| Crystal | Symmetry | Theory | Result |
|---|---|---|---|
| monoclinic Ag4AlGe2PbSr2 | C2, No. 5 | r2SCAN+rVV10 | cell volume (Z = 2) 450.7 Å³; volume per atom 22.54 Å³ |
| rhombohedral C3TaVW | R3, No. 146 | vdW-DF2 | cell volume (hexagonal axes) 200.6 Å³; number of formula units Z 3 |
| Heusler MnNi2Sn | - | CHGNet 0.3.0 (machine-learned potential) | cell volume (Z = 4) 219.9 Å³ |
| SrCd2Ga2 | I4/mmm | MACE-MPA-0 (machine-learned potential) | cell volume 243.5 Å³; number of atoms in the cell 10 |